As measured, Mn (P4132) has a formation enthalpy of 2 kJ/mol (β, 298 K). At the DFT (r2SCAN) level, Mn in No. 213 shows a formation enthalpy of 0.0 eV/atom.

According to r2SCAN+rVV10, a random alloy of Mo0.95Ru0.05S2 in R3m has a formation enthalpy of -0.9 eV/atom.

According to DFT (r2SCAN), B3 Ga2 P5 in No. 44 has a formation enthalpy of -0.3 eV/atom.

At the DFT (r2SCAN) level, O4 Sc1 V1 in No. 14 shows a formation enthalpy of -3.0 eV/atom.

At the GAM level, Ti3MgC in Pm-3m shows a formation enthalpy of -0.1 eV/atom.

At the r2SCAN+rVV10 level, O5 Si1 Sn3 in No. 5 shows a formation enthalpy of -2.0 eV/atom.

According to r2SCAN+rVV10, Rb3DyHo2S6 in C2/m has a formation enthalpy of -2.2 eV/atom.

According to DFT (r2SCAN), CdSc$_2$S$_4$ thiospinel has a formation enthalpy of -1.8 eV/atom.